Computed values

the Pt-Ni-Al compound PtNi3Al6 (P3m1) was studied in EAM (force field), where its volume per atom equals 15.8 Å³/atom.

Within DFT-r2SCAN, the V-Rh-Pt-Zn compound VRhPtZn (P4mm) is found to have a volume per atom of 13.8 Å³/atom.

Within r2SCAN+rVV10, S5I2O18 (C2/c) is found to have a volume per atom of 14.0 Å³/atom.

the Mo-Co compound Mo7Co (R-3m) was studied in DFT-PBEsol (remark: not the ground state), where its volume per atom equals 14.8 Å³/atom.